DFT results

Crystal  Space group  Functional  Result
TlRhS2  R-3m  r2SCAN+rVV10  volume of the conventional unit cell (hexagonal axes, Z = 3) 239.2 Å³
MnFe3Ni12  P4/mmm  DFT-PBEsol  volume of the unit cell (Z = 1) 170.7 Å³; volume per atom 10.67 Å³
Ti2Co4GeAs  P4/mmm  DFT-r2SCAN  unit cell volume 98.40 Å³; number of atoms in the cell 8
BaSmMn2O5  P4/nmm  DFT-HSE06  cell volume 240.1 Å³; number of atoms in the cell 18; volume per atom 13.34 Å³